Crystal	Theory	Work per unit area to separate the interface into two free surfaces [J m-2]	Shortest film–substrate distance [Å]	Interface dipole potential step ΔV [eV]
SeO₂(100) covered by rhombohedral Al₂O₃(112̄3)	r²SCAN+rVV10	0.552	1.88	2.05